Calculated properties

[HSE06] Cu2HgGeTe2Se2 (C2): volume of the conventional unit cell (Z = 2) = 417.0 Å³
[r²SCAN+rVV10] Hf3Co2NiSi3 (P3m1): conventional cell volume (9 atoms) = 144.0 Å³, volume per atom = 16.01 Å³
[r2SCAN] LiCaCu2P2 (P-3m1): cell volume (Z = 1) = 91.92 Å³, volume per atom = 15.32 Å³
[HSE06] BaMgCu2 (R3m): unit-cell volume (hexagonal axes, Z = 3) = 312.2 Å³, volume per atom = 26.02 Å³
[r2SCAN] Rb2PdO2 (Immm): volume of the unit cell (Z = 2) = 178.9 Å³
[PBEsol] AlAsO4 (Cmmm): conventional cell volume (Z = 2) = 108.5 Å³
[PBEsol] Y5TiN6 (C2/m): unit cell volume = 319.4 Å³, number of formula units Z = 2
[PET-OMat-S (machine-learned potential)] MoCo (P-6m2): cell volume = 26.36 Å³, number of atoms in the cell = 2
[r²SCAN+rVV10] Ir3GeTe (P4/nmm): cell volume (10 atoms) = 190.4 Å³, volume per atom = 19.04 Å³
[Stillinger-Weber (force field)] CdZnSe2 (Pmn21): unit cell volume (8 atoms) = 200.9 Å³, volume per atom = 25.11 Å³
[r2SCAN] PtPdNi2SiGe3 (Pm): unit cell volume (8 atoms) = 115.8 Å³
[r2SCAN] AgIn2SbTe2 (I-4m2): unit-cell volume (12 atoms) = 413.9 Å³
[r2SCAN] Pb2CGe (P-4m2): unit-cell volume = 100.1 Å³, number of atoms in the cell = 4
[PET-OMat-S (machine-learned potential)] Sc2InAlN4 (P4mm): conventional cell volume (8 atoms) = 90.31 Å³
[r²SCAN+rVV10] BaAgP3O9 (P212121): volume of the unit cell = 786.8 Å³, number of atoms in the cell = 56
[r2SCAN] ZrPd2P2 (P-3m1): volume of the unit cell = 82.78 Å³, number of atoms in the cell = 5